{"formula": "Ba2RhVO6", "sg": "Fm-3m", "xc": "r²SCAN", "bulk modulus B [GPa]": 179}
{"formula": "SrBiCuS3", "sg": "Pnma", "xc": "r²SCAN", "bulk modulus B [GPa]": 52}
{"formula": "Ta3WCo2", "sg": "Fmm2", "xc": "EAM (force field)", "bulk modulus B [GPa]": 196}
{"formula": "BaBi2O6", "sg": "P-31m", "xc": "GGA-PBEsol", "bulk modulus B [GPa]": 75}
{"formula": "Ni4IrCu9Ga2", "sg": "Cmmm", "xc": "r2SCAN+rVV10", "bulk modulus B [GPa]": 193}
{"formula": "Mg6RuO8", "sg": "Fm-3m", "xc": "r²SCAN", "bulk modulus B [GPa]": 145}
{"formula": "Ca2ZrRh3", "sg": "Cmmm", "xc": "r²SCAN", "bulk modulus B [GPa]": 96}
{"formula": "CoBe12", "sg": "I4/mmm", "xc": "r²SCAN", "bulk modulus B [GPa]": 133}
{"formula": "Sr3STeSe", "sg": "P2/m", "xc": "r²SCAN", "bulk modulus B [GPa]": 43}
{"formula": "terbium trialuminide", "sg": "R-3m", "xc": "r²SCAN", "bulk modulus B [GPa]": 77}
{"formula": "Sc4Rh8TlInAl2", "sg": "I4/mmm", "xc": "PET-OMAD-S (machine-learned potential)", "bulk modulus B [GPa]": 161}
{"formula": "Zn6S5Se", "sg": "C222", "xc": "r²SCAN", "bulk modulus B [GPa]": 76}